Compound  Symmetry  Functional  Result
BiGa4As3  P-43m  r2SCAN+rVV10  cell volume V 196.6 Å³; number of atoms in the cell 8
BaC2  R-3m  HSE06+D3  volume of the conventional unit cell (hexagonal axes, 9 atoms) 165.3 Å³; volume per atom 18.37 Å³